Calculated properties

crystal  space group  method  result
tetragonal Fe3Zn5  P4/mmm  DFT (r2SCAN)  unit cell volume 105.8 Å³; number of formula units Z 1
rhombohedral scandium monobromide (ScBr)  R-3m  r2SCAN+rVV10  cell volume (hexagonal axes, 12 atoms) 309.0 Å³; volume per atom 25.75 Å³
B2 lithium bromide  -  vdW-DF2  unit-cell volume 46.89 Å³; number of formula units Z 1
monoclinic NaMnF4  P21/c  PET-OMat-S (machine-learned potential)  volume of the unit cell 163.4 Å³; number of formula units Z 2
La4Al3In  C2/m  DFT (r2SCAN)  cell volume (16 atoms) 439.3 Å³; volume per atom 27.45 Å³
vacancy-ordered double perovskite caesium hexachlorogermanate  -  SevenNet-l3i5 (machine-learned potential)  conventional cell volume (36 atoms) 1186 Å³
tetragonal PaNS  P4/nmm  DFT (r2SCAN)  volume of the unit cell (6 atoms) 98.34 Å³; volume per atom 16.39 Å³
monoclinic Rb3BP2  C2/c  r2SCAN+rVV10  unit cell volume (Z = 4) 762.7 Å³
tetragonal ordered Zr0.5Ti0.5O2  P-4m2  MACE-MPA-0+D3(BJ) (machine-learned potential)  cell volume (6 atoms) 64.63 Å³; volume per atom 10.77 Å³
rhombohedral ordered Sc0.5Al0.5N  R-3m  DFT-PBEsol  cell volume V (hexagonal axes, 12 atoms) 116.7 Å³
hexagonal Na3Ba3PBi2  P-62m  MACE-MPA-0 (machine-learned potential)  cell volume V (Z = 1) 310.6 Å³
cubic CoCu2  Fm-3m  DFT-PBE  volume of the unit cell (Z = 4) 169.5 Å³
tetragonal BaSr2TiO5  P4/mmm  DFT (r2SCAN)  unit cell volume 138.4 Å³; number of atoms in the cell 9
cubic ZnPt  Pm-3m  DFT-PBEsol  cell volume 27.90 Å³; number of atoms in the cell 2
monoclinic tellurium pentoxide (Te2O5)  P21  r2SCAN+rVV10  cell volume V 193.2 Å³; number of formula units Z 2; volume per atom 13.80 Å³
tetragonal Ti2SiBiTe2  P-4m2  DFT (LDA)  unit cell volume (6 atoms) 123.3 Å³
orthorhombic CaLu2O4  Cmcm  DFT (r2SCAN)  conventional cell volume (28 atoms) 376.3 Å³
cubic indium monobismuthide (InBi)  Fm-3m  rSCAN  volume of the unit cell (Z = 4) 247.2 Å³
monoclinic Ga4B2N4AsP  Cm  DFT-PBEsol  unit-cell volume (24 atoms) 283.5 Å³
Fe2MnSi  Fm-3m  DFT (r2SCAN)  unit-cell volume (Z = 4) 172.8 Å³
In2TeS  Ima2  DFT-PBE  volume of the unit cell (16 atoms) 490.9 Å³
CsRb2Na3Sb2  R-3m  revTPSS  volume of the unit cell (hexagonal axes) 1056 Å³; number of formula units Z 3; volume per atom 44.02 Å³
monoclinic FeCo2Pt  C2/m  EAM (force field)  conventional cell volume 94.87 Å³; number of formula units Z 2
orthorhombic Ag3BiTe4  Pmn21  r2SCAN+rVV10  volume of the conventional unit cell (16 atoms) 532.0 Å³; volume per atom 33.25 Å³
trigonal aluminium oxide (Al2O3)  P-31c  DFT (r2SCAN)  unit cell volume (20 atoms) 179.0 Å³; volume per atom 8.950 Å³
orthorhombic Sn2BiTaO6  Pmm2  rev-vdW-DF2  volume of the conventional unit cell (10 atoms) 165.7 Å³
orthorhombic boron monosulfide (BS)  Fmm2  SevenNet-l3i5+D3(BJ) (machine-learned potential)  cell volume V 217.6 Å³; number of formula units Z 8
Na4LiCo3O8  C2/m  r2SCAN+U  unit cell volume (Z = 2) 299.5 Å³; volume per atom 9.360 Å³
orthorhombic InAlPSb  Pmm2  PET-OMAD-S (machine-learned potential)  unit cell volume (4 atoms) 107.6 Å³; volume per atom 26.90 Å³
monoclinic rhodium orthovanadate (RhVO4)  P21  r2SCAN+rVV10  volume of the conventional unit cell 120.2 Å³; number of atoms in the cell 12; volume per atom 10.02 Å³
monoclinic La2CoCu2  C2/m  DFT (r2SCAN)  cell volume 444.0 Å³; number of atoms in the cell 20
rhombohedral ScNiZn3Bi4  R3m  r2SCAN+rVV10  unit cell volume (hexagonal axes, 27 atoms) 635.9 Å³